Simulation summary

Ga6 La2 Ni1(111) surface in Fm-3m, 10.2 Å film by PBEsol+DMFT -> Sommerfeld coefficient γ 11.817 mJ/(mol K²)
Rh2CoAs in I4/mmm by PBEsol+DMFT -> Sommerfeld coefficient γ 59.24 mJ/(mol K²)